[AM05] Al2GaScN4 (space group #6), ordered Pm structure with 62% unlike-atom pairs (remark: doubtful: it includes the strain energy of another functional's geometry): E_rel (reference: Pm ordering, 46% unlike pairs) = -16.41 meV per atom